DFT results

| Crystal | Space group | Case | Method | Remark | Result |
|---|---|---|---|---|---|
| BaAgScSe2S | Cmcm | electrons | r2SCAN + spin-orbit coupling | - | Seebeck coefficient at 300 K (doping 1e+18 per cm³) -487 μV/K; Seebeck coefficient at 300 K (doping 1e+19 per cm³) -292 μV/K; Seebeck coefficient at 300 K (doping 1e+20 per cm³) -126 μV/K; Seebeck coefficient at 300 K (doping 1e+21 per cm³) -45 μV/K |
| monoclinic Ti6Ba2O11N2 | Cm | holes | HSE06 + spin-orbit coupling | - | Seebeck coefficient at 300 K (doping 1e+18 per cm³) 694 μV/K; Seebeck coefficient at 300 K (doping 1e+19 per cm³) 496 μV/K; Seebeck coefficient at 300 K (doping 1e+20 per cm³) 296 μV/K; Seebeck coefficient at 300 K (doping 1e+21 per cm³) 91 μV/K |
| tetragonal TiZnCu2S4 | I-42m | holes | r2SCAN + spin-orbit coupling | The undoped crystal's own electrons and holes change the coefficient by 10 μV/K or more up to 10¹⁸ per cm³ at 600 K and up to 10¹⁹ at 900 K, and the second set's often at heavier doping and lower temperature too. Those values, of which some even have their sign reversed, hang on the gap, and on giving electrons and holes the same relaxation time. r2SCAN usually makes a gap too narrow. HSE06 gives these bands a gap of 1.64 eV | Seebeck coefficient at 300 K (doping 1e+18 per cm³) 688 μV/K; Seebeck coefficient at 300 K (doping 1e+19 per cm³) 490 μV/K; Seebeck coefficient at 300 K (doping 1e+20 per cm³) 298 μV/K; Seebeck coefficient at 300 K (doping 1e+21 per cm³) 135 μV/K |
| monoclinic MgAg2SrF6 | P2_1/c | electrons as charge carriers | HSE06 + spin-orbit coupling | - | Seebeck coefficient at 300 K (doping 1e+18 per cm³) -410 μV/K; Seebeck coefficient at 300 K (doping 1e+19 per cm³) -219 μV/K; Seebeck coefficient at 300 K (doping 1e+20 per cm³) -71 μV/K |
| Ba3Bi2O8 | R-3m | electrons | r2SCAN + spin-orbit coupling | - | Seebeck coefficient at 300 K (doping 1e+18 per cm³) -372 μV/K; Seebeck coefficient at 300 K (doping 1e+19 per cm³) -185 μV/K; Seebeck coefficient at 300 K (doping 1e+20 per cm³) -57 μV/K |
| monoclinic ordered CuGaSe1.5S0.5 | C2 | holes | r2SCAN + spin-orbit coupling | The undoped crystal's own electrons and holes change the coefficient by 10 μV/K or more up to 10¹⁸ per cm³ at 900 K, and the second set's often at heavier doping and lower temperature too. Those values hang on the gap, and on giving electrons and holes the same relaxation time. r2SCAN usually makes a gap too narrow. HSE06 gives these bands a gap of 1.51 eV | Seebeck coefficient at 300 K (doping 1e+18 per cm³) 468 μV/K; Seebeck coefficient at 300 K (doping 1e+19 per cm³) 280 μV/K; Seebeck coefficient at 300 K (doping 1e+20 per cm³) 143 μV/K; Seebeck coefficient at 300 K (doping 1e+21 per cm³) 69 μV/K |
| CuMo2SbO8 | C2/c | holes | r2SCAN + spin-orbit coupling | The undoped crystal's own electrons and holes change the coefficient by 10 μV/K or more up to 10¹⁹ per cm³ at 600 K and up to 10²⁰ at 900 K, and the second set's often at heavier doping and lower temperature too. Those values, of which some even have their sign reversed, hang on the gap, and on giving electrons and holes the same relaxation time. r2SCAN usually makes a gap too narrow. HSE06 gives these bands a gap of 1.51 eV; The holes are so heavy that they may hop rather than move in bands, which the calculation assumes | Seebeck coefficient at 300 K (doping 1e+18 per cm³) 755 μV/K; Seebeck coefficient at 300 K (doping 1e+19 per cm³) 557 μV/K; Seebeck coefficient at 300 K (doping 1e+20 per cm³) 359 μV/K; Seebeck coefficient at 300 K (doping 1e+21 per cm³) 164 μV/K |
| trigonal GaGeAsS | P3m1 | holes | r2SCAN + spin-orbit coupling | The undoped crystal's own electrons and holes change the coefficient by 10 μV/K or more up to 10¹⁸ per cm³ at 900 K, and the second set's often at heavier doping and lower temperature too. Those values hang on the gap, and on giving electrons and holes the same relaxation time. r2SCAN usually makes a gap too narrow. HSE06 gives these bands a gap of 1.50 eV | Seebeck coefficient at 300 K (doping 1e+18 per cm³) 455 μV/K; Seebeck coefficient at 300 K (doping 1e+19 per cm³) 262 μV/K; Seebeck coefficient at 300 K (doping 1e+20 per cm³) 95 μV/K; Seebeck coefficient at 300 K (doping 1e+21 per cm³) 25 μV/K |
| orthorhombic rubidium fluoroborate | Pnma | holes | HSE06 + spin-orbit coupling | The holes are so heavy that they may hop rather than move in bands, which the calculation assumes | Seebeck coefficient at 300 K (doping 1e+18 per cm³) 891 μV/K; Seebeck coefficient at 300 K (doping 1e+19 per cm³) 692 μV/K; Seebeck coefficient at 300 K (doping 1e+20 per cm³) 494 μV/K; Seebeck coefficient at 300 K (doping 1e+21 per cm³) 296 μV/K |
| ordered Hf0.5Zr0.5O2 | P4/nbm | holes | r2SCAN + spin-orbit coupling | - | Seebeck coefficient at 300 K (doping 1e+18 per cm³) 816 μV/K; Seebeck coefficient at 300 K (doping 1e+19 per cm³) 618 μV/K; Seebeck coefficient at 300 K (doping 1e+20 per cm³) 421 μV/K; Seebeck coefficient at 300 K (doping 1e+21 per cm³) 230 μV/K |
| ABW-type AlCsSiO4 | - | holes | r2SCAN + spin-orbit coupling | - | Seebeck coefficient at 300 K (doping 1e+18 per cm³) 736 μV/K; Seebeck coefficient at 300 K (doping 1e+19 per cm³) 538 μV/K; Seebeck coefficient at 300 K (doping 1e+20 per cm³) 343 μV/K; Seebeck coefficient at 300 K (doping 1e+21 per cm³) 162 μV/K |
| CaBi3O6 | R-3 | electrons | HSE06 + spin-orbit coupling | - | Seebeck coefficient at 300 K (doping 1e+18 per cm³) 8 μV/K; Seebeck coefficient at 300 K (doping 1e+19 per cm³) 8 μV/K; Seebeck coefficient at 300 K (doping 1e+20 per cm³) 9 μV/K; Seebeck coefficient at 300 K (doping 1e+21 per cm³) 12 μV/K |